Benchmark for CdFe2O4 spinel ferrite

### Néel temperature
| source | value | notes |
|---|---|---|
| r²SCAN+U | 14 K | calculated |
| lab | 13 K | spinel |

### Density
| source | value | notes |
|---|---|---|
| r²SCAN+rVV10 | 5.84 g/cm³ | calculated |
| r²SCAN+U | 5.75 g/cm³ | calculated |
| DFT-r2SCAN | 5.79 g/cm³ | calculated |
| r²SCAN+U+rVV10 | 5.8 g/cm³ | calculated |
| DFT-HSE06 | 5.79 g/cm³ | calculated |
| DFT-PBE | 5.592 g/cm³ | calculated |
| PBE0 | 5.79 g/cm³ | calculated |
| lab | 5.76 g/cm³ | spinel, X-ray density |
| lab | 5.898 g/cm³ | cubic spinel, ceramic, 298 K, X-ray density |

### Curie-Weiss temperature
| source | value | notes |
|---|---|---|
| r²SCAN+U | -118 K | calculated |
| lab | -53 K | spinel |

### Lattice constant a
| source | value | notes |
|---|---|---|
| vdW-DF-cx | 8.677 Å | calculated |
| r²SCAN+rVV10 | 8.685 Å | calculated |
| DFT-PBE | 8.779 Å | calculated |
| RPBE | 8.879 Å | calculated |
| optB86b-vdW | 8.707 Å | calculated |
| B3LYP | 8.791 Å | calculated |
| BLYP | 8.875 Å | calculated |
| DFT-r2SCAN | 8.71 Å | calculated |
| r²SCANh | 8.694 Å | calculated |
| LAK | 8.801 Å | calculated |
| r²SCAN+D4 | 8.688 Å | calculated |
| DFT-HSE06 | 8.712 Å | calculated |
| PBE0 | 8.71 Å | calculated |
| DFT-PBEsol | 8.354 Å | calculated |
| lab | 8.69 Å | cF56 |
| lab | 8.748 Å | spinel |
| lab | 8.674 Å | cubic spinel, ceramic, 298 K, XRD |
| lab | 8.657 Å | cubic spinel, ceramic, 298 K, XRD |

### Band gap
| source | value | notes |
|---|---|---|
| LAK, on the r²SCAN+U structure | 1.84 eV | calculated |
| HSE06, on the r²SCAN+U structure | 3.39 eV | calculated |
| G0W0@r²SCAN+U, on the r²SCAN+U structure | 3.62 eV | calculated |
| PBE0 | 4.17 eV | calculated |
| optB88-vdW | 0.42 eV | calculated |
| DFT-PBEsol | 0.00 eV | calculated |
| PBE+U | 1.87 eV | calculated |
| mBJ, on the r²SCAN+U structure | 2.43 eV | calculated |
| DFT-HSE06 | 3.39 eV | calculated |
| DFT-r2SCAN | 1.47 eV | calculated |
| r²SCAN with its own U and V, on the r²SCAN+U structure | 2.85 eV | calculated |
| r²SCAN+D4 | 1.46 eV | calculated |
| DFT-PBE | 0.49 eV | calculated |
| r²SCAN+U+rVV10 | 2.40 eV | calculated |
| lab | 2.3 eV | n-type |

### Formation energy
| source | value | notes |
|---|---|---|
| revTPSS | -1.145 eV/atom | calculated |
| BLYP | -1.243 eV/atom | calculated |
| r²SCAN+U+rVV10 | -1.581 eV/atom | calculated |
| revPBE | -1.04 eV/atom | calculated |
| DFT-PBE | -1.139 eV/atom | calculated |
| DFT-r2SCAN | -1.518 eV/atom | calculated |
| r²SCAN+D4 | -1.567 eV/atom | calculated |
| PBE0 | -1.563 eV/atom | calculated |
| DFT-HSE06 | -1.553 eV/atom | calculated |
| HSE06+D3 | -1.556 eV/atom | calculated |
| optB88-vdW | -1.352 eV/atom | calculated |
| DFT-PBEsol | -1.162 eV/atom | calculated |
| rev-vdW-DF2 | -1.266 eV/atom | calculated |
| RPBE | -1.044 eV/atom | calculated |
| lab | -1065 kJ/mol, or -1.5769 eV/atom | formation enthalpy, 298 K |
| lab | -1069.8 kJ/mol, or -1.584 eV/atom | formation enthalpy |